Ca2PbWO6 (space group C2/m, No. 12); G0W0+BSE; refractive index at 589 nm with excitons 2.657
LiCaCoH6 (space group F-43m, No. 216); G0W0+BSE; refractive index at 589 nm with excitons 2.048